Computed values

Calculations on La$_{5}$Pb$_{3}$ (P6$_{3}$/mcm) with r²SCAN yield a K$_{0}$ of 46 GPa.

Calculations on Y$_{4}$BiAsTe$_{2}$ (P2/m) with r²SCAN+rVV10 yield an electric field gradient V$_{zz}$ at Bi of 2.92 ×10²¹ V/m², a bismuth electric field gradient (EFG) asymmetry parameter of 0.06, a Bi quadrupolar coupling constant C$_{Q}$ (absolute value) of 29.7 MHz, a highest Bi NQR frequency of 4.96 MHz, an electric field gradient V$_{zz}$ at As of -1.04 ×10²¹ V/m² and an arsenic electric field gradient (EFG) asymmetry parameter of 0.83.

Calculations on KBa$_{2}$P$_{5}$O$_{15}$ (Pc) with r²SCAN yield an elastic tensor component C$_{46}$ of 3.6 GPa.

With r²SCAN, we obtain for SrHfPtAu2 (C2/m) (no spin) an E$_{form}$ of -0.92 eV per atom.